Calculated properties

| crystal | space group | system | method | remark | result |
|---|---|---|---|---|---|
| Cu₂SrO₃ | #59 | - | HSE12s | - | N(E) within ~0.4 eV of E_F 0.239 states/eV per atom |
| Sn₃WSe₈ | #156 | - | MS1 | doubtful: the average over energy may be far from the value at the Fermi level itself, and can even change the other way | N(E) within ~0.4 eV of E_F 0.198 states/eV per atom |
| Nb₂HfN | #129 | - | DFT (r2SCAN) | - | N(E) within ~0.4 eV of E_F 0.794 states/eV per atom |
| Zn₂AgZr₃ | #123 | Nb at the Zr position (Nb_Zr) (13-fold site), substituted fraction x = 1/12 | WC | - | N(E) within ~0.4 eV of E_F 0.890 states/eV per atom |
| MoTiW₂S₈ | #156 | - | r²SCAN+rVV10+SOC | - | N(E) within ~0.4 eV of E_F 0.139 states/eV per atom |
| CuRu₂Hf | #123 | - | hybrid DFT (HSE06) | - | N(E) within ~0.4 eV of E_F 0.671 states/eV per atom |
| ZrHfB | #10 | (1,1) superlattice | TM | - | N(E) within ~0.4 eV of E_F 0.614 states/eV per atom |
| rhombohedral lanthanum cobalt manganite | - | - | DFT (PBEsol) | - | N(E) within ~0.4 eV of E_F 0.417 states/eV per atom; degree of spin polarisation around E_F -59.92 %; largest single-site spin moment (m_max) 2.635 Bohr magnetons |
| ZrHf₂Sc₃P₆ | #12 | - | vdW-DF3-opt2 | - | N(E) within ~0.4 eV of E_F 0.354 states/eV per atom |
| C11b PdTi₂ | - | As at the Ti position (As_Ti), substituted fraction x = 1/18 | DFT (PBEsol) | - | N(E) within ~0.4 eV of E_F 0.811 states/eV per atom |
| MoW₃Nb₂C₆ | #25 | P at the C position (P_C) (site 4 of 6), P doping level: 8.33% | DFT (PBEsol) | - | N(E) within ~0.4 eV of E_F 0.412 states/eV per atom |
| SnNi₆Fe₅ | #12 | - | hybrid DFT (HSE06) | - | N(E) within ~0.4 eV of E_F 0.283 states/eV per atom; degree of spin polarisation around E_F -21.22 %; largest single-site spin moment (m_max) 3.388 Bohr magnetons |
| In₄SnMgS₈ | #160 | Hg at the In position (Hg_In) (6-fold site), substituted fraction x = 1/8 | DFT (PBEsol) | - | N(E) within ~0.4 eV of E_F 0.173 states/eV per atom |
| Ga₂In₂Au₇ | #12 | biaxially strained by -1.5% in the (001) plane | MGGAC | - | N(E) within ~0.4 eV of E_F 0.286 states/eV per atom |
| Hf₃Te₂ | #139 | - | r²SCAN+rVV10 | - | N(E) within ~0.4 eV of E_F 0.519 states/eV per atom |
| PdV₂AsS₄ | #149 | - | DFT (PBEsol) | - | N(E) within ~0.4 eV of E_F 0.449 states/eV per atom |
| Pd6CuIn5 | C2/m | neutral In vacancy (site 1 of 3), 24-atom cell | hybrid DFT (HSE06) | - | N(E) within ~0.4 eV of E_F 0.293 states/eV per atom |
| NpSbTe | #129 | neutral antisite Te on the Sb sublattice (Te_Sb), 24-atom supercell | DFT (r2SCAN) | doubtful: the run may have ended in a false, metastable or unconverged electronic or spin state | N(E) within ~0.4 eV of E_F 0.445 states/eV per atom; degree of spin polarisation around E_F 55.45 %; total spin moment m_s of the cell 30.45 Bohr magnetons; largest single-site spin moment (m_max) 3.846 Bohr magnetons |
| NiCo₈Rh₂ | #12 | - | r²SCAN+rVV10 | - | N(E) within ~0.4 eV of E_F 0.878 states/eV per atom; degree of spin polarisation around E_F -66.72 %; largest single-site spin moment (m_max) 2.059 Bohr magnetons |
| PdCo₆ | #164 | Pt at the Co position (Pt_Co) (site 2 of 6), Pt doping level: 8.33% | hybrid DFT (HSE06) | - | N(E) within ~0.4 eV of E_F 0.259 states/eV per atom; degree of spin polarisation around E_F -12.88 %; total spin moment m_s of the cell 23.48 Bohr magnetons; largest single-site spin moment (m_max) 2.352 Bohr magnetons |
| Mo₂SeTe₃ | - | neutral vacant Te site (Va_Te) (site 1 of 3) in a sheet, 36-atom supercell | HSE12 | - | N(E) within ~0.4 eV of E_F 0.203 states/eV per atom |
| Ti₄SiN₂ | #63 | C at the N position (C_N), substituted fraction x = 1/12 | DFT (r2SCAN) | - | N(E) within ~0.4 eV of E_F 0.483 states/eV per atom |
| CrNb2CN2 | Immm | - | hybrid DFT (HSE06) | - | N(E) within ~0.4 eV of E_F 0.293 states/eV per atom; largest single-site spin moment (m_max) 2.544 Bohr magnetons |
| MgHfZrZn | P4mm | Ta substituting for Hf, 1 in 8 | DFT (PBEsol) | - | N(E) within ~0.4 eV of E_F 0.726 states/eV per atom |
| Co2NiIn3 | P4/mmm | - | AM05 | - | N(E) within ~0.4 eV of E_F 0.775 states/eV per atom; degree of spin polarisation around E_F -15.66 %; largest single-site spin moment (m_max) 0.608 Bohr magnetons |
| GeSbTe₃ | - | P at the Sb position (P_Sb) in a sheet, substituted fraction x = 1/8 | vdW-DF-cx | - | N(E) within ~0.4 eV of E_F 0.507 states/eV per atom |
| Cr₁₆V₅Ti₃ | #215 | - | DFT (r2SCAN) | - | N(E) within ~0.4 eV of E_F 0.868 states/eV per atom; energy of mixing ΔE_mix (reference states: TiCr₂ and VCr₂, both in space group Fd3̄m) -9.540 meV atom⁻¹ |
| AlNiPdHf | #187 | neutral antisite Ni on the Pd sublattice (Ni_Pd), 32-atom supercell | DFT (PBEsol) | - | N(E) within ~0.4 eV of E_F 0.558 states/eV per atom |
| Ga₃Cu₂Ca | #191 | - | vdW-DF2 | - | N(E) within ~0.4 eV of E_F 0.278 states/eV per atom |
| NiPt₂Fe₈Mn | #25 | - | HSE12 | - | N(E) within ~0.4 eV of E_F 0.238 states/eV per atom; degree of spin polarisation around E_F -41.50 %; largest single-site spin moment (m_max) 3.726 Bohr magnetons |
| AuAgTe | #12 | S at the Te position (S_Te), S doping level: 25% | HSE03 | doubtful: it relaxed to a cell whose proportions differ from the given one's by over 8% | N(E) within ~0.4 eV of E_F 0.056 states/eV per atom |
| Hf4S2Se5Te | P3m1 | - | r²SCAN+D3(BJ) | - | N(E) within ~0.4 eV of E_F 0.171 states/eV per atom |